Computed values

According to DFT (r2SCAN), K<sub>3</sub>BiPu<sub>2</sub>O<sub>9</sub> (potassium bismuth plutonium oxide) (Cm) has an effective hole mass parallel to b of 12 m₀.
At the r²SCAN+rVV10 level, C<sub>24</sub>H<sub>16</sub>Cu<sub>2</sub>FeI<sub>4</sub>N<sub>8</sub> (P-1) shows an effective mass of holes at an angle of 4° to [011] of 36 m₀.
According to r²SCAN+rVV10, Sc<sub>2</sub>OCl<sub>2</sub> (C2/m) has a m<sub>h</sub>* (5° from c*) of 1.9 m₀, an effective hole mass parallel to b of 2.6 m₀ and a hole effective mass at 5° from the a axis of 7.8 m₀.
At the r²SCAN+rVV10 level, C<sub>7</sub>H<sub>7</sub>BrN<sub>2</sub>S (P-1) shows an effective mass of holes at an angle of 5° to [101] of 3.4 m₀, an effective mass of holes at an angle of 21° to [1−1−1] of 9.4 m₀ and an effective mass of holes at an angle of 8° to [110] of 16 m₀.
According to DFT (r2SCAN), CsPtIO<sub>6</sub> (P312) has an ab-plane hole mass of 11 m₀ and an effective hole mass along the crystallographic c axis of 41 m₀.
According to r²SCAN+rVV10, LiBaGaSb<sub>2</sub> (lithium barium gallium antimonide) (I-4m2) has an ab-plane hole mass of 1.1 m₀ and an effective hole mass along the crystallographic c axis of 0.047 m₀.
According to r²SCAN+U+rVV10, TiCl<sub>3</sub> (titanium chloride) (C2/m) has an effective hole mass parallel to b of 10 m₀ and a hole effective mass at 2° from the a axis of 14 m₀.
According to r²SCAN+U, LaCe<sub>2</sub>UO<sub>8</sub> (lanthanum cerium uranium oxide) (Pmmm) has an effective hole mass parallel to b of 11 m₀ and a hole effective mass along [100] of 18 m₀.
According to r²SCAN+rVV10, Cs<sub>4</sub>CuP<sub>2</sub>Cl<sub>12</sub> (C2/m) has an effective hole mass parallel to b of 1.7 m₀, a m<sub>h</sub>* (18° from c*) of 4.1 m₀ and a hole effective mass at 18° from the a axis of 20 m₀.
At the r²SCAN+rVV10 level, C<sub>2</sub>H<sub>6</sub>ONCl (P2<sub>1</sub>/m) shows an effective hole mass parallel to b of 2.1 m₀, an effective mass of holes at an angle of 18° to [10−1] of 6.1 m₀ and an effective mass of holes at an angle of 14° to [101] of 16 m₀.
According to r²SCAN+rVV10, C10H8O6Zn (C2/c) has an effective mass of holes at an angle of 20° to [101] of 6.7 m₀, an effective hole mass parallel to b of 14 m₀ and an effective mass of holes at an angle of 23° to [10−1] of 17 m₀.
At the r²SCAN+rVV10 level, C<sub>15</sub>H<sub>22</sub>O<sub>2</sub> (P2<sub>1</sub>) shows an effective hole mass parallel to b of 4.8 m₀.
At the DFT (r2SCAN) level, pseudo-hollandite TlCr<sub>5</sub>S<sub>8</sub> shows an effective mass of holes at an angle of 14° to [10−1] of 0.92 m₀, an effective hole mass parallel to b of 2.4 m₀ and an effective mass of holes at an angle of 25° to [101] of 35 m₀.
According to DFT (r2SCAN), NaSr<sub>2</sub>IO<sub>6</sub> (P2<sub>1</sub>/c) has an effective hole mass parallel to b of 8.4 m₀, an effective mass of holes at an angle of 3° to [10−1] of 9.4 m₀ and a hole effective mass at 22 degrees from the direction perpendicular to the bc plane of 14 m₀.
According to r²SCAN+rVV10, C<sub>4</sub>H<sub>14</sub>Li<sub>2</sub>O<sub>12</sub>P<sub>4</sub> (C2/c) has an effective mass of holes at an angle of 6° to [10−1] of 2.9 m₀, an effective hole mass parallel to b of 3.2 m₀ and a m<sub>h</sub>* (21° from c*) of 8.3 m₀.
According to r²SCAN+rVV10, C<sub>22</sub>H<sub>40</sub>N<sub>6</sub>NiO<sub>2</sub> (P-1) has an effective mass of holes at an angle of 4° to [1−10] of 26 m₀.
At the r²SCAN+rVV10 level, CsKZnCl<sub>4</sub> (cesium potassium zinc chloride) (P2<sub>1</sub>/m) shows an effective hole mass parallel to b of 0.56 m₀, a hole effective mass at 11° from the a axis of 6.2 m₀ and a m<sub>h</sub>* (11° from c*) of 11 m₀.
According to r²SCAN+U, SrFeAlO<sub>4</sub> (strontium iron aluminum oxide) (I-4) has an ab-plane hole mass of 22 m₀ and an effective hole mass along the crystallographic c axis of 20 m₀.
At the DFT (r2SCAN) level, EuBi<sub>2</sub>O<sub>4</sub>Cl (P4/mmm) shows an ab-plane hole mass of 5.4 m₀ and an effective hole mass along the crystallographic c axis of 12 m₀.
At the DFT (r2SCAN) level, Mg<sub>3</sub>TiO<sub>2</sub>(BO<sub>3</sub>)<sub>2</sub> (Pmc2<sub>1</sub>) shows an effective hole mass parallel to b of 8.2 m₀, a hole effective mass along [100] of 12 m₀ and an effective hole mass along the crystallographic c axis of 16 m₀.
At the DFT (r2SCAN) level, La<sub>2</sub>Be<sub>2</sub>O<sub>5</sub> (lanthanum beryllium oxide) (C2/c) shows an effective mass of holes at an angle of 5° to [101] of 0.78 m₀, an effective mass of holes at an angle of 4° to [10−1] of 2.2 m₀ and an effective hole mass parallel to b of 10 m₀.
At the r²SCAN+rVV10 level, RbNa2PSe4 (P-421c) shows an ab-plane hole mass of 2.1 m₀ and an effective hole mass along the crystallographic c axis of 1.8 m₀.
At the DFT (r2SCAN) level, LiNp<sub>4</sub>O<sub>12</sub> (lithium neptunium oxide) (P-1) shows an effective mass of holes at an angle of 5° to [101] of 20 m₀ and an effective mass of holes at an angle of 5° to [110] of 20 m₀.
According to r²SCAN+U, perovskite SmTiO<sub>3</sub> has an effective hole mass parallel to b of 7.1 m₀, an effective hole mass along the crystallographic c axis of 8.5 m₀ and a hole effective mass along [100] of 12 m₀.
At the r²SCAN+rVV10 level, YOBr (P4/nmm) shows an ab-plane hole mass of 2.3 m₀ and an effective hole mass along the crystallographic c axis of 1.1 m₀.
At the DFT (r2SCAN) level, CuF<sub>2</sub> (copper fluoride) (C2/m) shows an effective hole mass parallel to b of 3.0 m₀, a hole effective mass at 3° from the c axis of 4.6 m₀ and a hole effective mass at 3 degrees from the direction perpendicular to the bc plane of 36 m₀.
At the r²SCAN+rVV10 level, ScPaSe4 (C2/m) shows a m<sub>h</sub>* (10° from c*) of 0.42 m₀, an effective hole mass parallel to b of 0.75 m₀ and a hole effective mass at 10° from the a axis of 3.5 m₀.
According to DFT (r2SCAN), Ba<sub>3</sub>Gd<sub>2</sub>IrO<sub>9</sub> (barium gadolinium iridium oxide) (P-3m1) has an ab-plane hole mass of 1.6 m₀ and an effective hole mass along the crystallographic c axis of 1.9 m₀.
According to r²SCAN+rVV10, C<sub>13</sub>H<sub>16</sub>N<sub>2</sub>O<sub>6</sub>S (P1) has an effective mass of holes at an angle of 10° to [01−1] of 20 m₀ and a hole effective mass at 15° from the a axis of 44 m₀.
According to DFT (r2SCAN), AgAlS<sub>2</sub> (silver aluminum sulfide) (R3m) has an ab-plane hole mass of 0.60 m₀ and an effective hole mass along the crystallographic c axis of 1.2 m₀.
According to DFT (r2SCAN), Ca<sub>4</sub>GeSi (R-3m) has an ab-plane hole mass of 2.4 m₀ and an effective hole mass along the crystallographic c axis of 3.0 m₀.
At the r²SCAN+rVV10 level, C22H18CdN8O8 (P-1) shows a hole effective mass at 17° from the c axis of 7.2 m₀ and a hole effective mass at 23° from the a axis of 12 m₀.